compound & symmetry & theory & remark & result \\
\hline
BaCa2Br6 & No. 162 & r2SCAN+rVV10 & - & conventional cell volume (Z = 1) 323.8 Å³ \\
rhombohedral Al4C3 & No. 166 & PBEsol & - & conventional cell volume (hexagonal axes) 241.0 Å³; number of atoms in the cell 21 \\
PdNi2Ge4 & No. 166 & r2SCAN & - & conventional cell volume (hexagonal axes) 318.8 Å³; number of atoms in the cell 21 \\
SrTeO4 & No. 60 & r2SCAN & - & conventional cell volume 370.3 Å³; number of atoms in the cell 24 \\
Ba2Sn & No. 62 & PBE & - & conventional cell volume 538.0 Å³; number of formula units Z 4; volume per atom 44.84 Å³ \\
Sr2UN3Cl & No. 187 & r2SCAN & - & conventional cell volume (7 atoms) 141.3 Å³ \\
NbRu2Ti & No. 123 & r2SCAN & - & conventional cell volume (Z = 1) 60.58 Å³ \\
Sr8ON3 & No. 186 & r2SCAN+rVV10 & - & conventional cell volume 655.9 Å³; number of atoms in the cell 24 \\
Bi2Ni2S5 & No. 12 & r2SCAN+rVV10 & - & conventional cell volume (36 atoms) 713.5 Å³ \\
zinc-blende AlAs & F-43m & GFN1-xTB (tight binding) & - & conventional cell volume (Z = 4) 173.6 Å³ \\
Pb2HfTiO6 & P4/mmm & PBEsol & - & conventional cell volume 129.5 Å³; number of atoms in the cell 10; volume per atom 12.95 Å³ \\
α-Ga2O3 & - & r2SCAN & - & conventional cell volume (hexagonal axes, Z = 6) 291.5 Å³; volume per atom 9.716 Å³ \\
AgCuIn2Te3S & No. 8 & N12 & - & conventional cell volume (16 atoms) 464.4 Å³; volume per atom 29.03 Å³ \\
ZrPd2Cu & Pmmn & r2SCAN & - & conventional cell volume 124.3 Å³; number of formula units Z 2; volume per atom 15.54 Å³ \\
Bi2CdS4 & No. 122 & PBE & - & conventional cell volume 756.8 Å³; number of formula units Z 4; volume per atom 27.03 Å³ \\
TiGeO4 & No. 65 & rigid-ion Morse (force field) & - & conventional cell volume (12 atoms) 119.1 Å³; volume per atom 9.925 Å³ \\
Ba4Ga4SnSe12 & No. 114 & vdW-DF3-opt2 & - & conventional cell volume 1211 Å³; number of formula units Z 2 \\
Sr4Ga2PN & No. 38 & r2SCAN & - & conventional cell volume (16 atoms) 457.2 Å³ \\
Cd2ZnS2Se & Imm2 & PBEsol & - & conventional cell volume (Z = 2) 286.7 Å³ \\
Ti3Si2 & No. 127 & HSE06 & - & conventional cell volume 149.5 Å³; number of formula units Z 2 \\
InTe & No. 187 & LDA & - & conventional cell volume (Z = 4) 274.0 Å³ \\
Au2HgSiS4 & No. 121 & HISS+SOC & - & conventional cell volume 345.3 Å³; number of formula units Z 2; volume per atom 21.58 Å³ \\
K2SF6 & No. 225 & PBEsol & - & conventional cell volume 553.8 Å³; number of atoms in the cell 36 \\
Zr5CSb3 & No. 62 & r2SCAN & - & conventional cell volume (Z = 4) 786.6 Å³ \\
MgPb3Zn2Te6 & No. 156 & BLYP & - & conventional cell volume 496.7 Å³; number of atoms in the cell 12 \\
CaPbHgO2Cl2 & No. 8 & MACE-MPA-0 (machine-learned potential) & - & conventional cell volume (14 atoms) 304.8 Å³ \\
Be & No. 63 & PET-OMat-S (machine-learned potential) & - & conventional cell volume (4 atoms) 31.35 Å³ \\
Pt3ZnPbSb & No. 1 & r2SCAN & - & conventional cell volume (24 atoms) 473.5 Å³ \\
FeNbO4 & No. 65 & PBEsol & not the ground state & conventional cell volume (Z = 2) 132.2 Å³; volume per atom 11.02 Å³ \\
AgAuBr4 & No. 15 & r2SCAN+rVV10 & - & conventional cell volume (Z = 4) 664.8 Å³; volume per atom 27.70 Å³ \\
AgCu2I4 & No. 82 & GFN1-xTB (tight binding) & - & conventional cell volume 458.9 Å³; number of atoms in the cell 14 \\
GeSeTe & No. 24 & PET-MAD-S 1.6 (machine-learned potential) & - & conventional cell volume 379.4 Å³; number of formula units Z 4; volume per atom 31.62 Å³ \\